Calculated properties

With mBEEF, we obtain for Ti4S6TeSe (space group #8) (remark: doubtful: it includes the strain energy of another functional's geometry) an enthalpy of mixing ΔH_mix from the Pm end members Ti2S3Se and Ti2S3Te of 2.751 meV/atom.